Compound, Symmetry, Functional, Result
Sr2HfTiO6, P4/mcc, PBE, cell volume V 261.7 Å³; number of formula units Z 2; volume per atom 13.09 Å³
half-Heusler MgCuSb, F-43m, r2SCAN, cell volume V 236.8 Å³; number of formula units Z 4
TaNi2B2, I4/mmm, PBEsol, cell volume V (Z = 2) 95.00 Å³; volume per atom 9.500 Å³
Hf3GaC, Pm-3m, PBEsol, cell volume V (5 atoms) 85.17 Å³; volume per atom 17.03 Å³
Zn2Sc2S5, P-3m1, vdW-DF-C09, cell volume V (9 atoms) 165.3 Å³; volume per atom 18.36 Å³
Cu3Ag, I4/mmm, HISS, cell volume V 107.8 Å³; number of formula units Z 2
rock-salt SrS, Fm-3m, HSE06+D3, cell volume V (Z = 4) 209.7 Å³
Y2S2Te, P-3m1, PET-OMat-S (machine-learned potential), cell volume V 133.6 Å³; number of formula units Z 1